Calculated properties

According to r²SCAN, Pd8In2Bi [C2/m, monoclinic] has a mean Bader charge on palladium atoms of -0.27 e, a mean Bader charge on indium atoms of 0.78 e and a mean Bader charge on bismuth atoms of 0.61 e.

At the r²SCAN level, Ni3Si [I4/mmm, tetragonal] shows a mean Bader charge on nickel atoms of -0.14 e and a mean Bader charge on silicon atoms of 0.42 e.

According to r2SCAN+U, Ra2SrPuO6 [P21/c, monoclinic] has a mean Bader charge on radium atoms of 1.62 e, a mean Bader charge on strontium atoms of 1.59 e, a mean Bader charge on plutonium atoms of 2.63 e and a mean Bader charge on oxygen atoms of -1.25 e.

According to r2SCAN+rVV10, RbAgZnTe2 [Cmme] has a mean Bader charge on rubidium atoms of 0.82 e, a mean Bader charge on silver atoms of 0.07 e, a mean Bader charge on zinc atoms of 0.60 e and a mean Bader charge on tellurium atoms of -0.75 e.

According to r²SCAN, CaZrO3 [R-3c, rhombohedral] has a mean Bader charge on calcium atoms of 1.61 e, a mean Bader charge on zirconium atoms of 2.66 e and a mean Bader charge on oxygen atoms of -1.42 e.

At the r²SCAN level, α-V5As3 shows a mean Bader charge on vanadium atoms of 0.82 e and a mean Bader charge on arsenic atoms of -1.37 e.

At the r2SCAN+rVV10 level, BiCu2GaSe4 [I-42m, tetragonal] shows a mean Bader charge on bismuth atoms of 1.07 e, a mean Bader charge on copper atoms of 0.41 e, a mean Bader charge on gallium atoms of 1.04 e and a mean Bader charge on selenium atoms of -0.73 e.

At the r²SCAN level, Ti8In2C3N3 [P-3m1] shows a mean Bader charge on titanium atoms of 1.63 e, a mean Bader charge on indium atoms of -0.83 e, a mean Bader charge on carbon atoms of -1.92 e and a mean Bader charge on nitrogen atoms of -1.87 e.

According to r²SCAN, AlZrSbO6 [P42nm] has a mean Bader charge on aluminum atoms of 2.60 e, a mean Bader charge on zirconium atoms of 2.73 e, a mean Bader charge on antimony atoms of 3.10 e and a mean Bader charge on oxygen atoms of -1.41 e.

According to r²SCAN, CaCdPb [P-62m, hexagonal] has a mean Bader charge on calcium atoms of 1.38 e, a mean Bader charge on cadmium atoms of -0.14 e and a mean Bader charge on lead atoms of -1.24 e.

At the r2SCAN+rVV10 level, Na2PbInBr5 [Cmc21] shows a mean Bader charge on sodium atoms of 0.88 e, a mean Bader charge on lead atoms of 1.18 e, a mean Bader charge on indium atoms of 0.72 e and a mean Bader charge on bromine atoms of -0.73 e.

According to r²SCAN, HfTa2Mo3 [P4/mmm, tetragonal] has a mean Bader charge on hafnium atoms of 1.06 e, a mean Bader charge on tantalum atoms of 0.54 e and a mean Bader charge on molybdenum atoms of -0.72 e.

At the r²SCAN level, HgAu2F8 [P4/mcc, tetragonal] shows a mean Bader charge on mercury atoms of 1.44 e, a mean Bader charge on gold atoms of 1.57 e and a mean Bader charge on fluorine atoms of -0.57 e.

At the r²SCAN level, SrAg2SiSe2S2 [C2] shows a mean Bader charge on silver atoms of 0.35 e, a mean Bader charge on strontium atoms of 1.59 e, a mean Bader charge on silicon atoms of 2.48 e, a mean Bader charge on selenium atoms of -1.10 e and a mean Bader charge on sulfur atoms of -1.28 e.

According to r²SCAN, CsGeON [Pca21, orthorhombic] has a mean Bader charge on cesium atoms of 0.82 e, a mean Bader charge on germanium atoms of 2.20 e, a mean Bader charge on oxygen atoms of -1.36 e and a mean Bader charge on nitrogen atoms of -1.66 e.

At the r2SCAN+rVV10 level, Gd2Cl3 [C2/m, monoclinic] shows a mean Bader charge on gadolinium atoms of 1.16 e and a mean Bader charge on chlorine atoms of -0.77 e.